Simulation summary

rhombohedral B2CrO6Sc in R-3, No. 148 by r2SCAN, quasi-harmonic to first order, at constant pressure, with the electrons' part, if any → r2SCAN isobaric heat capacity at room temperature 153 J/(mol K)
AuBrF6 in P21 by r2SCAN+rVV10 → S_vib(50 K) 40.0 J/(mol K), S_vib(100 K) 90.4 J/(mol K), S_vib(200 K) 173.6 J/(mol K), S_vib(298 K) 236.0 J/(mol K), S_vib(600 K) 361.6 J/(mol K), S_vib(1000 K) 460.0 J/(mol K)
monoclinic N6NbNp3U2 in C2/m, No. 12 by r2SCAN → hull distance 20 meV atom⁻¹, cohesion energy 6.45 eV/atom, density of states at the Fermi level 0.56 per eV per atom, bare electronic specific heat coefficient γ 15.8 mJ/(mol K²), density ρ 13.55 g cm⁻³, formation energy E_f calculated with spin–orbit coupling (SOC) -1.548 eV/atom
orthorhombic CrMnMo in Imma, No. 74 by r2SCAN → hull distance 226 meV atom⁻¹, cohesion energy 3.89 eV/atom, density of states at the Fermi level 1.04 per eV per atom, bare electronic specific heat coefficient γ 7.35 mJ/(mol K²), density ρ 8.63 g cm⁻³
RbGeBr3 in Pna21 by r2SCAN+rVV10 → isochoric molar heat capacity at 50 K 78.5 J/(mol K), isochoric molar heat capacity at 100 K 106.5 J/(mol K), isochoric molar heat capacity at 200 K 119.5 J/(mol K), isochoric molar heat capacity at 298 K 122.0 J/(mol K), isochoric molar heat capacity at 600 K 124.0 J/(mol K), isochoric molar heat capacity at 1000 K 124.5 J/(mol K)
monoclinic BPd3Zn in Cc, No. 9 by r2SCAN → hull distance 51 meV atom⁻¹, cohesion energy 4.35 eV/atom, density of states at the Fermi level 0.19 per eV per atom, bare electronic specific heat coefficient γ 2.25 mJ/(mol K²), density ρ 9.73 g cm⁻³
tetragonal BaFe2Se4 in I4/m, No. 87 by PBEsol+DMFT (remark: not the ground state) → Sommerfeld constant 25.235 mJ/(mol K²)
BaCa2 in Immm by r2SCAN → hull distance 34 meV atom⁻¹, cohesion energy 2.04 eV/atom, density of states at the Fermi level 1.00 per eV per atom, bare electronic specific heat coefficient γ 7.08 mJ/(mol K²), density ρ 2.40 g cm⁻³